| formula | symmetry | theory | remark | net magnetisation [μB per formula unit] |
|---|---|---|---|---|
| TiMo3Co3NiSi4 | #6 | r2SCAN meta-GGA | the magnetic order is undecided | 0.31 |
| Cs2LiVO4 | #36 | r2SCAN meta-GGA | - | 0.00 |